First-principles data

We ran r2SCAN+SOC on CoNi3S2Se2 (Cmm2, orthorhombic) and found that its orbital moment μ_L of S for b-axis magnetisation is 0.001 μ_B.
When Ag2F6Hf (P-62m, hexagonal) is calculated with r2SCAN with HSE06 band edges, the E_C − E_F at the n-type dopability limit is 2.16 eV.
We ran DFT (r2SCAN) on AgAl3Ba2 (Cm, monoclinic) and found that its theoretical VBM–CBM gap is 0.00 eV.
When Ir5Ti6V (Cmmm, orthorhombic) is calculated with DFT (r2SCAN), the resistivity–mean free path product along the worst axis is 27.6 ×10⁻¹⁶ Ω m².
When C20H24N2O6 (P-1, triclinic) is calculated with r2SCAN+rVV10, the electron effective mass along a direction 15° from [01−1] is 0.76 m0, the electron effective mass along a direction 16° from [1−1−1] is 3.0 m0 and the electron effective mass at 17° from the a axis is 8.2 m0.
When Co on Mg's site in MgZn7O8 (Cm) is calculated with r2SCAN with HSE06 band edges, the luminescence band width at 300 K for capture of a hole by the defect with charge 0 is 0.51 eV.
When MgLa2Rh3Ge4 (P-4m2) is calculated with DFT (r2SCAN), the cell parameter a is 4.318 Å and the cell parameter along the c axis is 10.43 Å.
When Y3Ru3Zn (Cmcm) is calculated with DFT (r2SCAN), the Y 4d PDOS per atom integrated over occupied states is 2.0, the normalized first moment of the occupied Y 4d projected density of states about E_F is -2.10 eV, the Ru 4d PDOS per atom integrated over occupied states is 7.5, the normalized first moment of the occupied Ru 4d projected density of states about E_F is -2.23 eV, the Zn 3d PDOS per atom integrated over occupied states is 9.9 and the normalized first moment of the occupied Zn 3d projected density of states about E_F is -7.10 eV.
We ran r2SCAN+rVV10 with HSE06 band edges on a vacancy on the Cd sublattice (V_Cd) in CdSe (P63mc, hexagonal) (site 2b at 1/3 2/3 0.25) (remark: further charges may be stable) and found that its number of unpaired electrons in the +2 charge state is 0.00, its number of unpaired electrons in the -1 charge state is 1 and its number of unpaired electrons in the -2 charge state is 0.00.
We ran DFT (r2SCAN) on Mg3HgO4 (Pmn21) (remark: signs depend on the cell's orientation) and found that its electronic part of the linear electro-optic coefficient r33 is 2.13 pm/V, its electronic part of the linear electro-optic coefficient r13 is -0.52 pm/V, its electronic part of the linear electro-optic coefficient r23 is -0.56 pm/V, its electronic part of the linear electro-optic coefficient r42 is -0.52 pm/V and its electronic part of the linear electro-optic coefficient r51 is -0.50 pm/V.
When GaOScY2 (P4/mmm, tetragonal) is calculated with DFT (r2SCAN), the lightness (L*) is 81, the color coordinate a* is 1, the CIELAB b* is 6 and the C*_ab is 6.
When MoTa3W2 (Cmm2, orthorhombic) is calculated with DFT (r2SCAN), the V/N is 16.8 Å³/atom.
When ScPd3In2 (P-3m1) is calculated with DFT (r2SCAN), the free-carrier plasma energy without interband screening is 5.08 eV, the unscreened plasma energy (minimum over polarisation directions) is 4.50 eV, the lowest plasmon frequency is 11.98 eV, the plasmonic FOM (−Re ε/Im ε) at 633 nm is 0.27, the solar absorptance of an opaque sample is 39 % and the fraction of daylight transmitted by a 10-nm-thick film is 41 %.
When As2S3 (R-3m, rhombohedral) is calculated with r2SCAN+rVV10, the splitting of the top two valence bands is 0.39 eV.
We ran DFT (r2SCAN) on Ca3Ir4Si4 (Immm, orthorhombic) and found that its electronic density of states at the Fermi level N(E_F) is 0.36 per eV per atom.
We ran DFT (r2SCAN) on CrIrNb2 (P4/mmm, tetragonal) and found that its density of states within about 0.4 eV of the Fermi energy is 0.692 states/eV per atom.
We ran r2SCAN+rVV10 on the (20-21) surface of NiAs-type PtBi (P63/mmc) and found that its vacuum work function is 4.48 eV.
We ran r2SCAN+rVV10 on CuC10N2H8Cl4 (P-1, triclinic) and found that its density-of-states mass of conduction electrons is 19 m0, its effective DOS N_c (T = 300 K) is 2.1e+21 cm^-3, its energy offset of the next same-spin conduction band is 1.24 eV, its effective hole mass is 40 m0, its m_h* (DOS) is 12 m0 and its effective density of states at the valence band edge at 300 K is 1.1e+21 cm^-3.
When NaAuScTe3 (Cmcm) is calculated with r2SCAN+rVV10, the theoretical E_gap with SO coupling is 0.00 eV.
We ran DFT (r2SCAN) on RuSnY4 (C2/c, monoclinic) and found that its net spin magnetisation including spin-orbit coupling is 0.57 μB per formula unit.
We ran DFT (r2SCAN) on F5InKRb (Pmmm, orthorhombic) and found that its theoretical lowest direct band-gap energy E_dir is 5.638 eV.
When a N atom occupying a Sb lattice site (N_Sb) in half-Heusler NiSbSc (F-43m, cubic) (in the growth that favours it most) is calculated with r2SCAN with HSE06 band edges, the formation energy with the Fermi level at midgap is 5.39 eV.
We ran DFT (r2SCAN) on Sc3PtCu2 (P-3m1) and found that its formation energy from the elements is -0.65 eV atom⁻¹.
When PbS2Sn (Amm2, orthorhombic) (+1% biaxial strain in the (001) plane, other dimensions held) is calculated with r2SCAN+rVV10, the electron effective mass m* is 0.22 m0.
When O6Pb3S (Cmcm, orthorhombic) is calculated with hybrid DFT (HSE06), the theoretical smallest direct gap is 3.91 eV, the theoretical E_gap with SO coupling is 3.67 eV and the theoretical minimum vertical band gap in the presence of SOC is 3.72 eV.
We ran r2SCAN+SOC on hole-type charge carriers in Au3CsS2 (P-3m1, trigonal) and found that its thermopower at 900 K for a doping level of 1e+18 cm⁻³ is 654 uV/K, its thermopower at 900 K for a doping level of 1e+19 cm⁻³ is 456 uV/K, its thermopower at 900 K for a doping level of 1e+20 cm⁻³ is 264 uV/K and its thermopower at 900 K for a doping level of 1e+21 cm⁻³ is 106 uV/K.
We ran DFT (r2SCAN) on Pd4TaV3 (Pmm2, orthorhombic) and found that its cell parameter a is 3.159 Å, its b-axis lattice constant is 6.222 Å, its cell parameter along the c axis is 6.014 Å, its ρ is 10.67 g cm⁻³ and its average nearest-neighbor distance is 2.593 Å.
We ran DFT (r2SCAN) on EuLiO2 (Pnma, orthorhombic) (at 300 K) and found that its lattice thermal conductivity κ_L is 3.3 W/m·K, its isotopically pure lattice thermal conductivity is 3.3 W/m·K, its polycrystalline lattice thermal conductivity (100 nm grain size) is 2.4 W/m·K, its lattice thermal diffusivity α_L is 1.3 mm²/s, its ρc_v is 2.59 MJ/(m³ K) and its anharmonic linewidth/frequency (heat-capacity-weighted, %) is 7.2.
When GePd4Sn3Sr2 (P-4m2, tetragonal) is calculated with DFT (r2SCAN), the Ge 4s PDOS per atom integrated over occupied states is 1.6, the normalized first moment of the occupied Ge 4s projected density of states about E_F is -8.35 eV, the Ge 4p PDOS per atom integrated over occupied states is 3.0 and the normalized first moment of the occupied Ge 4p projected density of states about E_F is -2.77 eV.
When Pd6Si4Y (P-6m2, hexagonal) is calculated with DFT (r2SCAN), the ratio of absorption cross-section to particle volume for a small sphere suspended in water at wavelengths of 400 to 700 nm is 17 μm²/μm³ and the ratio of absorption cross-section to particle volume for a small sphere suspended in water at wavelengths of 700 to 1350 nm is 6.1 μm²/μm³.
When In2SbSe5 (P3m1, trigonal) is calculated with r2SCAN+rVV10, the theoretical VBM–CBM gap is 0.00 eV.
We ran DFT (r2SCAN) on In8Pd6Sc (R-3, rhombohedral) and found that its scandium electric field gradient (V_zz) is 6.28 ×10²¹ V/m², its Sc-site field-gradient asymmetry parameter is 0.00, its Sc quadrupolar coupling constant C_Q (absolute value) is 33.4 MHz, its highest-frequency Sc NQR line is 7.16 MHz, its palladium electric field gradient (V_zz) is 3.73 ×10²¹ V/m² and its Pd-site field-gradient asymmetry parameter is 0.41.